Calculated properties

SrRuCoO6 (P312) / PBEsol / unit-cell volume: 114.5 Å³ / number of atoms in the cell: 9
Ge1 Ti1 V1 (Pnma, No. 62) / r2SCAN / unit-cell volume: 179.6 Å³ / number of atoms in the cell: 12